DFT results

With DFT-PBEsol, we obtain for Cd6ZnTe7 (R3m) a mean electron effective mass of 0.06 m_e.
With HISS, we obtain for Al$_{3}$BN$_{2}$As$_{2}$ (P3m1) a density of states within about 0.2 eV of the Fermi level of 0.037 states/eV per atom.
Calculations on KCuUTe$_{3}$ (Cmcm) with r2SCAN+rVV10 yield a formation energy of -0.9 eV/atom.
Calculations on Cmcm ScSi(010) on Fm-3m Cu(111) with r2SCAN+rVV10 yield a work of separation of 2.40 J/m², a shortest distance across of 2.38 Å and a contact potential of -2.26 eV.
With DFT-r2SCAN, we obtain for Ca$_{9}$As$_{3}$N$_{2}$ (P$\bar{3}$m1) a shear modulus of 32.3 GPa, a Young's modulus of 79.8 GPa, a Poisson ratio of 0.24, a density of 3.14 g/cm³, a hydrostatic bulk modulus of 50.4 GPa and a universal anisotropy index of 0.60.
Calculations on Sr$_{2}$Au$_{5}$Sn$_{2}$ (C2/m) with DFT-r2SCAN yield a mean Bader charge (Sr) of 1.44 e, a mean Bader charge (Au) of -0.78 e and a mean Bader charge (Sn) of 0.51 e.
Calculations on Cu2Cd2O5 (P42/m) with DFT-r2SCAN yield a density of 6.81 g/cm³, an energy above competing phases of 139 meV/atom, a cohesive energy of 3.50 eV/atom and a states at Fermi level of 0.28 per eV per atom.
With DFT-r2SCAN, we obtain for the LaGdO$_{2}$ (10$\bar{1}$4) surface (R$\bar{3}$m) a surface energy of 0.9 J/m2.
Calculations on the ordered Cd$_{0.5}$Zn$_{0.5}$As$_{2}$ (100) surface (F222) with r2SCAN+rVV10 (remark: may be polar) yield a surface energy of 1.0 J/m2.
Calculations on Ni3Cr(PO4)4 (Pm) with r2SCAN+U yield a formation energy of -2.0 eV/atom.
With r2SCAN+rVV10, we obtain for Rb2Zn5Sb4 (Cmcm) a states at the Fermi level per eV per atom of its element (Zn 3d) of 0.001, a states at the Fermi level per eV per atom of its element (Sb 5s) of 0.001 and a states at the Fermi level per eV per atom of its element (Sb 5p) of 0.047.
Calculations on Ti$_{3}$TaO$_{8}$ (P$\bar{4}$m2) (double counting: following, bands: r2scan, kelvin: 600, wavelength: 633) with r2SCAN+DMFT at 600 K with no U on the anions, paramagnetic yield an energy of the lowest plasmon by DMFT, for the best-conducting or the mean polarisation of 1.45 eV.
Calculations on chromium monoboride (CrB) (Cmcm) ([100]–[010] shear strain: +2.4%) with DFT-HSE06 (remark: without LO-TO splitting) yield a highest zone-center phonon frequency of 844 cm-1.
Calculations on Ba$_{2}$AsH (P4/nmm) with DFT (LDA) (remark: doubtful: it includes the strain energy of another functional's geometry) yield a formation energy of -0.9 eV/atom.
With DFT-r2SCAN, we obtain for YCoHfN$_{3}$ (Cm) a net magnetic moment of 0.0 μB/atom.
With r2SCAN+rVV10, we obtain for ordered Ge$_{0.5}$Si$_{0.5}$As$_{0.5}$P$_{0.5}$ (P3m1) a field gradient Vzz (Ge) of -3.62 ×10²¹ V/m², a field gradient's asymmetry (Ge) of 0.00, a quadrupole coupling size (Ge) of 17.2 MHz, a highest NQR line (Ge) of 2.86 MHz, a field gradient Vzz (Si) of -1.22 ×10²¹ V/m² and a field gradient's asymmetry (Si) of 0.00.
Calculations on hole transport in cubic strontium fluoride (Fm$\bar{3}$m) with r2SCAN + SOC yield a Seebeck coefficient at 300 K (doping 1e+18 per cm³) of 843 μV/K, a Seebeck coefficient at 300 K (doping 1e+19 per cm³) of 645 μV/K, a Seebeck coefficient at 300 K (doping 1e+20 per cm³) of 448 μV/K and a Seebeck coefficient at 300 K (doping 1e+21 per cm³) of 262 μV/K.
With DFT-r2SCAN, we obtain for Hf5Ti (P-62m) (remark: metallic, and in good metals electrons carry most of the heat) a bulk over shear modulus of 1.90, a longitudinal sound speed of 3.94 km/s, a transverse sound speed of 2.19 km/s, a mean sound speed of 2.44 km/s, a Debye temperature of 261 K and a minimum lattice thermal conductivity of 0.60 W/(m K).
Calculations on 2H-barium nickelate (-1% uniaxial deformation along [0001]) with DFT-r2SCAN yield an energy relative to the unstrained cell of 1.109 meV/atom and a uniaxial stress, positive in tension of -2.702 GPa.
With r2SCAN+rVV10, we obtain for litharge (lead(II) oxide) (evaluated at temperature T = 600 K) a median speed (heat carriers along the best direction) of 1.6 km/s and a median lifetime (heat carriers along the best direction) of 5.6 ps.
Calculations on the (010) surface of Sc3Se4 (Cmmm) with DFT-r2SCAN yield a surface energy of 0.5 J/m2.
With DFT-r2SCAN, we obtain for Sr2Ca6Au (Fm-3m) a mean interband ε2 from 800 to 2500 nm of 24.
With DFT-r2SCAN, we obtain for CrTiN (P4/nmm) a plasma frequency of 4.25 eV, a rms Fermi velocity of 5.63 ×10⁵ m/s, a resistivity times mean free path of 16.2 ×10⁻¹⁶ Ω m², a lowest plasma frequency of 0.81 eV, a highest plasma frequency of 5.17 eV and a resistivity times mean free path along best axis of 10.9 ×10⁻¹⁶ Ω m².
Calculations on Au3HfTe4 (P-43m) with r2SCAN+rVV10 yield a states at the Fermi level per eV per atom of its element (Au 5d) of 0.25, a states at the Fermi level per eV per atom of its element (Hf 5d) of 0.52, a states at the Fermi level per eV per atom of its element (Te 5s) of 0.006 and a states at the Fermi level per eV per atom of its element (Te 5p) of 0.51.